Calculations on Cu1 Ta1 (R-3m) with PET-MAD-S 1.6 (machine-learned potential) yield a shear modulus (Hill average) of 35.78 GPa, a Young's modulus (Hill average) of 98.98 GPa, an energy relative to the CsCl type structure of 90.19 meV/atom, a Poisson's ratio (Hill average) of 0.383, a longitudinal speed of sound in a polycrystal of 3.764 km/s and a transverse speed of sound in a polycrystal of 1.638 km/s.